Calculated properties

crystal  symmetry  system  method  T_N (linear response) [K]
Sn4Mn4La3Sr  P4/nmm, no. 129  transition: Néel  r2SCAN linear response, Monte Carlo  300